Computed values

Crystal; Space group; System; Theory; Result
F12Li3Mn2Ni; I4_1md; transition: Néel; r2SCAN+U fit to orders; "MFA antiferromagnetic transition temperature T_N by energy-mapping analysis 62 K; Weiss constant from a fit to ordered spin states -18 K; magnon band width W_mag (fit to spin configurations) 19 meV; spin-wave velocity (total-energy mapping) 0.9 km s⁻¹"
CaF5NaV; C2/m; transition: Néel; r2SCAN+U fit to orders; "MFA antiferromagnetic transition temperature T_N by energy-mapping analysis 260 K; Weiss constant from a fit to ordered spin states -265 K; magnon band width W_mag (fit to spin configurations) 44 meV; spin-wave velocity (total-energy mapping) 19.8 km s⁻¹"
Ni2S4Sn; Cmmm; transition: Néel; r2SCAN fit to orders, mean field; MFA antiferromagnetic transition temperature T_N by energy-mapping analysis 1118 K
chromous oxide (CrO); P4_2/mmc; transition: Néel; r2SCAN fit to orders, mean field; MFA antiferromagnetic transition temperature T_N by energy-mapping analysis 1165 K
nickel dihydroxide (Ni(OH)2); P-3m1; -; r2SCAN+U+rVV10 fit to orders, mean field; MFA antiferromagnetic transition temperature T_N by energy-mapping analysis 26 K